FeO5Pb2 (Cmcm) | r²SCAN+U | volume: 14.9 Å3/atom
BaCa2O5Rh (Immm) | HSE06 hybrid DFT | magnitude of the largest Rh magnetic moment within atomic spheres: 0.51 μ_B | magnitude of the largest O magnetic moment within atomic spheres: 0.26 μ_B
PtSi2 (Pnnm) | r2SCAN meta-GGA | percent change in lattice parameter a per 1% change in volume: 0.13 | percentage b-axis strain at 1% volumetric strain: 0.28 | Δc/c (%) per 1% ΔV/V: 0.59
ZnHg3Te4 (R3m), on the lattice of ZnCd3Te4 | SevenNet-0 (machine-learned potential) | lowest optical-branch frequency at the BZ center (negative for an imaginary mode): 17.10 cm^-1
MoSe8W3 (P-6m2), mobile electrons | HSE06 with spin–orbit coupling | Seebeck coefficient at 900 K and a carrier concentration of 1e+18 cm⁻³: -698 uV/K | Seebeck coefficient at 900 K and a carrier concentration of 1e+19 cm⁻³: -504 uV/K | Seebeck coefficient at 900 K and a carrier concentration of 1e+20 cm⁻³: -309 uV/K | Seebeck coefficient at 900 K and a carrier concentration of 1e+21 cm⁻³: -136 uV/K
Bi3La8SbTe4 (R-3m) | r²SCAN+rVV10 | occupied Te 5s band centre relative to EF: -12.13 eV | occupation n_5p per Te atom: 4.4 | occupied Te 5p band centre relative to EF: -3.92 eV
BiGaIn4P4 (R3m) | r2SCAN meta-GGA | calculated energy band gap: 0.00 eV
AlF9Y2 (P-3m1), mobile holes (h⁺) | HSE06 with spin–orbit coupling | maximum PF/τ at room temperature: 27 ×10¹⁰ W/(m K² s) | maximum PF/τ at 600 K: 31 ×10¹⁰ W/(m K² s) | maximum PF/τ at 900 K: 31 ×10¹⁰ W/(m K² s)
Zr6WPt (I4/mmm) | MACE-MPA-0 (machine-learned potential) | lowest optical-branch frequency at the BZ center (negative for an imaginary mode): 79.14 cm^-1
AlAuS2 (Ibam) | r²SCAN+rVV10 | elastic modulus c11: 74.2 GPa | elastic modulus c12: 22.8 GPa | elastic modulus c13: 21.3 GPa | elastic modulus c22: 31.2 GPa | elastic modulus c23: 12.1 GPa | elastic modulus c33: 113 GPa
CoDyGa (Pnma) | r2SCAN meta-GGA | average partial charge on dysprosium by Bader partitioning: 1.41 e | average partial charge on cobalt by Bader partitioning: -0.73 e | average partial charge on gallium by Bader partitioning: -0.68 e
BiIIn2Se4 (Pnma) | r²SCAN+rVV10 | DOS effective mass md* of the conduction band: 1.1 mₑ | effective density of states for electrons at room temperature: 2.7e+19 cm^-3 | energy separation to the next conduction band: 0.00 eV | hole effective mass: 1.9 mₑ | density-of-states mass md* for holes: 5.9 mₑ | effective density of states in the valence band at room temperature: 3.6e+20 cm^-3